{"compound": "orthorhombic NbAuSn2", "space_group": "Pmma", "method": "DFT (r2SCAN)", "formation energy [eV per atom]": 0.1}
{"compound": "rhombohedral BaNiF6 (10-10)", "space_group": "R-3m", "system": "terminated by F (out of 3 F), with 2 F (out of 3 F) and BaNi beneath", "method": "r²SCAN+U", "surface energy [J/m²]": 0.3}